Hf2ZrS2Te2Se2 (C2/m); LDA (remark: doubtful: it includes the strain energy of another functional's geometry); energy of mixing from Hf2ZrS2Se4 and Hf2ZrS2Te4 in the C2/m structure -1.322 meV/atom